DFT results

Crystal	Symmetry	Theory	Result
rhombohedral BaCo2(PO4)2	No. 148	r²SCAN+U	V_zz at the Ba nucleus 10.8 ×10²¹ V/m²; EFG asymmetry parameter η at the Ba site 0.00; magnitude of e²qQ/h at the Ba site 61.4 MHz; highest NQR transition frequency for Ba 30.7 MHz; V_zz at the Co nucleus 10.7 ×10²¹ V/m²; EFG asymmetry parameter η at the Co site 0.00
tetragonal La-Mg-Ni compound La7MgNi2	No. 127	r²SCAN	V_zz at the Mg nucleus 0.17 ×10²¹ V/m²; EFG asymmetry parameter η at the Mg site 0.00; magnitude of e²qQ/h at the Mg site 0.803 MHz; highest NQR transition frequency for Mg 0.241 MHz; V_zz at the Ni nucleus 6.26 ×10²¹ V/m²; EFG asymmetry parameter η at the Ni site 0.48
orthorhombic Sr-Ni-Ga compound SrNiGa2	No. 63	r²SCAN	V_zz at the Sr nucleus 6.23 ×10²¹ V/m²; EFG asymmetry parameter η at the Sr site 0.96; magnitude of e²qQ/h at the Sr site 45.9 MHz; highest NQR transition frequency for Sr 7.06 MHz; V_zz at the Ni nucleus 2.14 ×10²¹ V/m²; EFG asymmetry parameter η at the Ni site 0.83
La2YNi	Cmcm	r²SCAN	V_zz at the Ni nucleus 2.79 ×10²¹ V/m²; EFG asymmetry parameter η at the Ni site 0.48; magnitude of e²qQ/h at the Ni site 10.9 MHz; highest NQR transition frequency for Ni 5.67 MHz
LaRhTe	P3m1	r²SCAN	V_zz at the Te nucleus -16.6 ×10²¹ V/m²; EFG asymmetry parameter η at the Te site 0.00
orthorhombic CdPH	No. 40	r²SCAN	V_zz at the Cd nucleus -5.99 ×10²¹ V/m²; EFG asymmetry parameter η at the Cd site 0.49; V_zz at the P nucleus 3.49 ×10²¹ V/m²; EFG asymmetry parameter η at the P site 0.46; V_zz at the H nucleus 1.77 ×10²¹ V/m²; EFG asymmetry parameter η at the H site 0.02
NbV4Ni4P4	I4/m	r²SCAN	V_zz at the P nucleus 1.39 ×10²¹ V/m²; EFG asymmetry parameter η at the P site 0.19
tetragonal Nb-Mo-Cu compound Nb2MoCu	No. 123	r²SCAN	V_zz at the Nb nucleus 4.46 ×10²¹ V/m²; EFG asymmetry parameter η at the Nb site 0.00; magnitude of e²qQ/h at the Nb site 34.5 MHz; highest NQR transition frequency for Nb 5.75 MHz; V_zz at the Mo nucleus 1.56 ×10²¹ V/m²; EFG asymmetry parameter η at the Mo site 0.00